{"compound": "rubidium lithium yttrium chloride (Rb2LiYCl6)", "space_group": "Fm-3m", "method": "r2SCAN+rVV10", "Vzz at the Rb nucleus [×10²¹ V/m²]": 0.00, "Vzz at the Li nucleus [×10²¹ V/m²]": 0.00, "Vzz at the Y nucleus [×10²¹ V/m²]": 0.00, "Vzz at the Cl nucleus [×10²¹ V/m²]": 3.57, "asymmetry parameter of the electric field gradient at Cl": 0.00, "size of the Cl NMR quadrupolar coupling CQ [MHz]": 7.05}
{"compound": "SnGaCuNiLa", "space_group": "P4/nmm", "method": "r²SCAN", "Vzz at the Ga nucleus [×10²¹ V/m²]": 0.81, "asymmetry parameter of the electric field gradient at Ga": 0.00, "size of the Ga NMR quadrupolar coupling CQ [MHz]": 3.33, "highest nuclear quadrupole resonance frequency of gallium [MHz]": 1.67, "Vzz at the Sn nucleus [×10²¹ V/m²]": 2.88, "asymmetry parameter of the electric field gradient at Sn": 0.00}
{"compound": "IrO5P", "space_group": "C2/c", "method": "r²SCAN", "Vzz at the P nucleus [×10²¹ V/m²]": 0.67}
{"compound": "K4RuH6", "space_group": "R-3c", "method": "r²SCAN", "Vzz at the Ru nucleus [×10²¹ V/m²]": 0.083, "asymmetry parameter of the electric field gradient at Ru": 0.00, "size of the Ru NMR quadrupolar coupling CQ [MHz]": 0.924, "highest nuclear quadrupole resonance frequency of ruthenium [MHz]": 0.277, "Vzz at the H nucleus [×10²¹ V/m²]": 0.77, "asymmetry parameter of the electric field gradient at H": 0.07}
{"compound": "MnPt12Cu3 intermetallic", "space_group": "P4/mmm", "method": "r²SCAN", "Vzz at the Mn nucleus [×10²¹ V/m²]": -0.33, "asymmetry parameter of the electric field gradient at Mn": 0.00, "size of the Mn NMR quadrupolar coupling CQ [MHz]": 2.64, "highest nuclear quadrupole resonance frequency of manganese [MHz]": 0.792}
{"compound": "barium silver antimonide (BaAg4Sb2)", "space_group": "P42/mnm", "method": "r²SCAN", "Vzz at the Ba nucleus [×10²¹ V/m²]": -4.58, "asymmetry parameter of the electric field gradient at Ba": 0.38, "size of the Ba NMR quadrupolar coupling CQ [MHz]": 26.1, "highest nuclear quadrupole resonance frequency of barium [MHz]": 13.4, "Vzz at the Ag nucleus [×10²¹ V/m²]": 4.13, "asymmetry parameter of the electric field gradient at Ag": 0.14}
{"compound": "copper mercury nickel fluoride (CuHg2NiF8)", "space_group": "P-1", "method": "r2SCAN+U", "Vzz at the Cu nucleus [×10²¹ V/m²]": -17.1, "asymmetry parameter of the electric field gradient at Cu": 0.04, "size of the Cu NMR quadrupolar coupling CQ [MHz]": 91.2, "highest nuclear quadrupole resonance frequency of copper [MHz]": 45.6, "Vzz at the Ni nucleus [×10²¹ V/m²]": -4.31, "asymmetry parameter of the electric field gradient at Ni": 0.93}
{"compound": "lithium magnesium scandium bromide (LiMgScBr6)", "space_group": "P-31c", "method": "r2SCAN+rVV10", "Vzz at the Li nucleus [×10²¹ V/m²]": -0.017, "asymmetry parameter of the electric field gradient at Li": 0.00, "size of the Li NMR quadrupolar coupling CQ [MHz]": 0.017, "highest nuclear quadrupole resonance frequency of lithium [MHz]": 0.008, "Vzz at the Mg nucleus [×10²¹ V/m²]": 0.008, "asymmetry parameter of the electric field gradient at Mg": 0.00}
{"compound": "Ti4GaSnN2", "space_group": "P-6m2", "method": "r²SCAN", "Vzz at the N nucleus [×10²¹ V/m²]": 0.09, "asymmetry parameter of the electric field gradient at N": 0.00, "size of the N NMR quadrupolar coupling CQ [MHz]": 0.043, "highest nuclear quadrupole resonance frequency of nitrogen [MHz]": 0.033}
{"compound": "MgTiNi2Bi2", "space_group": "I-42d", "method": "r²SCAN", "Vzz at the Mg nucleus [×10²¹ V/m²]": 0.084, "asymmetry parameter of the electric field gradient at Mg": 0.00, "size of the Mg NMR quadrupolar coupling CQ [MHz]": 0.402, "highest nuclear quadrupole resonance frequency of magnesium [MHz]": 0.121, "Vzz at the Ti nucleus [×10²¹ V/m²]": -0.37, "asymmetry parameter of the electric field gradient at Ti": 0.00}
{"compound": "CeCsTeS", "space_group": "P-6m2", "method": "r2SCAN+rVV10", "Vzz at the Te nucleus [×10²¹ V/m²]": 2.23, "asymmetry parameter of the electric field gradient at Te": 0.02, "Vzz at the S nucleus [×10²¹ V/m²]": -0.21, "asymmetry parameter of the electric field gradient at S": 0.04, "size of the S NMR quadrupolar coupling CQ [MHz]": 0.351, "highest nuclear quadrupole resonance frequency of sulfur [MHz]": 0.176}
{"compound": "CaAlGe", "space_group": "Pnma", "method": "r²SCAN", "Vzz at the Ca nucleus [×10²¹ V/m²]": 0.30, "asymmetry parameter of the electric field gradient at Ca": 0.70, "size of the Ca NMR quadrupolar coupling CQ [MHz]": 0.297, "highest nuclear quadrupole resonance frequency of calcium [MHz]": 0.060, "Vzz at the Al nucleus [×10²¹ V/m²]": 0.87, "asymmetry parameter of the electric field gradient at Al": 0.46}